First-principles data

## lanthanum scandium oxide (R-3, rhombohedral)
r2SCAN results
remark: without LO-TO splitting
ω_max(Γ): 596 cm^-1